compound, functional, spin moment of Ta [μB], spin moment of Fe [μB]
C14 TaFe2, BEEF-vdW, 0.13, 1.84